First-principles data

We ran DFT-r2SCAN on trigonal Al3NAs2 [P3m1] and found that its volume of the conventional unit cell is 220.4 Å³ and its number of formula units Z is 2. We ran r2SCAN+rVV10 on monoclinic cesium aluminum arsenide (Cs3Al2As3) [P21/m] and found that its conventional cell volume (16 atoms) is 501.0 Å³. When RuRhSi2 [P21] is calculated with DFT-r2SCAN, the unit cell volume is 103.9 Å³ and the number of atoms in the cell is 8. We ran DFT-r2SCAN on orthorhombic ruthenium boride (RuB) [Pmma] and found that its unit-cell volume (4 atoms) is 40.88 Å³. When trigonal ordered GaSe0.25S0.75 [P3m1] is calculated with r2SCAN+rVV10, the unit cell volume (8 atoms) is 178.6 Å³. We ran DFT-r2SCAN on FeCoSi [C2/m] and found that its unit cell volume is 257.0 Å³ and its number of formula units Z is 8. When Pd3Co [P63/mmc] is calculated with MEAM (force field), the unit cell volume (8 atoms) is 109.0 Å³ and the volume per atom is 13.63 Å³. When Pb2Sb2STe4 [R3m] is calculated with rVV10, the unit-cell volume (hexagonal axes, Z = 3) is 914.5 Å³ and the volume per atom is 33.87 Å³.